First-principles data

Task: estimate the r2SCAN+rVV10 result for In3 Sc2 Te6 Y1 (C2/m).
Answer: elastic constant (C44) 32.0 GPa, elastic constant (C55) 31.8 GPa, elastic constant (C66) 24.4 GPa, elastic constant (C15) -13.4 GPa, elastic constant (C25) 13.6 GPa and elastic constant (C35) 0.0 GPa

Q: What does HSE06 give for MgLaNi2P2 (P-3m1) (-1.5% biaxial strain in the (11-20) plane, other dimensions held) (remark: without LO-TO splitting)?
A: The top optical phonon is 344 cm⁻¹.